Calculated properties

Q: What does Stillinger-Weber (force field) give for Cd<sub>4</sub>STe<sub>2</sub>Se in Pmm2?
A: The cell volume V (8 atoms) is 239.4 Å³.

Task: estimate the PET-MAD-S 1.6 (machine-learned potential) result for Mg<sub>4</sub>PTe<sub>2</sub>Br in Pmm2.
Answer: cell volume V 246.2 Å³ and number of atoms in the cell 8

Task: estimate the MACE-MPA-0+D3(BJ) (machine-learned potential) result for ScSiGeNbO8 in I-4m2.
Answer: cell volume V 266.6 Å³ and number of formula units Z 2

Task: estimate the GGA-PBEsol result for WCuPtNi in I-4m2.
Answer: cell volume V (8 atoms) 104.2 Å³ and volume per atom 13.03 Å³

Task: estimate the PET-OMat-S (machine-learned potential) result for VMoN<sub>2</sub> in P-6m2.
Answer: cell volume V (Z = 1) 37.68 Å³

Task: estimate the PET-OMat-S (machine-learned potential) result for Co<sub>4</sub>TiZrSi<sub>4</sub> in C2/m.
Answer: cell volume V (20 atoms) 264.2 Å³

Q: What does GGA-PBEsol give for GaNi3 in R-3m?
A: The cell volume V (hexagonal axes) is 395.8 Å³ and the number of formula units Z is 9.

Task: estimate the DFT-LDA result for SnGe<sub>2</sub>Se<sub>2</sub>Te in P3m1.
Answer: cell volume V (6 atoms) 146.2 Å³ and volume per atom 24.37 Å³

Task: estimate the r2SCAN+D3(BJ) result for GeSn<sub>2</sub>S<sub>3</sub>Se<sub>3</sub> in R3.
Answer: cell volume V (hexagonal axes) 634.1 Å³ and number of formula units Z 3

Task: estimate the GGA-PBE result for MgNiO2 in R-3m.
Answer: cell volume V (hexagonal axes) 113.5 Å³ and number of formula units Z 3

Q: What does HISS give for MgTaCo2 in P4/mmm (remark: doubtful)?
A: The cell volume V (Z = 1) is 61.31 Å³.

Q: What does MACE-MPA-0 (machine-learned potential) give for Sc<sub>4</sub>SnAsTe<sub>2</sub> in P2/m?
A: The cell volume V is 195.7 Å³ and the number of formula units Z is 1.

Task: estimate the GGA-PBEsol result for SrPtNi<sub>4</sub> in P-6m2.
Answer: cell volume V 89.30 Å³ and number of formula units Z 1

Q: What does r2SCAN+rVV10 give for Ba3Ag4Sn4 in Immm?
A: The cell volume V (22 atoms) is 620.6 Å³.

Task: estimate the GGA-PBEsol result for Li<sub>2</sub>AlInTe<sub>4</sub> in I-4.
Answer: cell volume V 496.0 Å³ and number of formula units Z 2

Q: What does r2SCAN meta-GGA give for NaInSiF6 in P312?
A: The cell volume V is 145.3 Å³, the number of atoms in the cell is 9 and the volume per atom is 16.14 Å³.

Task: estimate the r2SCAN meta-GGA result for Ti<sub>2</sub>Co in I4/mcm.
Answer: cell volume V 176.6 Å³ and number of formula units Z 4

Q: What does DFT-LDA give for NbAs in Fm-3m?
A: The cell volume V is 139.6 Å³ and the number of atoms in the cell is 8.

Task: estimate the PET-OMAD-S (machine-learned potential) result for Hf<sub>3</sub>TiN<sub>4</sub> in Pm-3m.
Answer: cell volume V 87.22 Å³, number of formula units Z 1 and volume per atom 10.90 Å³

Task: estimate the PET-MAD (a learned potential that was trained on r2SCAN), at its own relaxed structure and not DFT's result for MgB4 in Pnma.
Answer: cell volume V 179.2 Å³ and number of atoms in the cell 20

Q: What does GGA-PBEsol give for Li<sub>2</sub>TiWO<sub>6</sub> in R3?
A: The cell volume V (hexagonal axes, Z = 3) is 313.6 Å³.

Task: estimate the PET-MAD-S 1.6 (machine-learned potential) result for Li<sub>2</sub>La<sub>4</sub>Pd<sub>3</sub>Pt<sub>3</sub> in I4/mmm.
Answer: cell volume V (Z = 2) 501.3 Å³ and volume per atom 20.89 Å³

Task: estimate the GGA-PBEsol result for alpha-BeO.
Answer: cell volume V (Z = 2) 27.55 Å³

Task: estimate the r2SCAN meta-GGA result for CaCuGa in Pnma.
Answer: cell volume V (12 atoms) 231.8 Å³ and volume per atom 19.32 Å³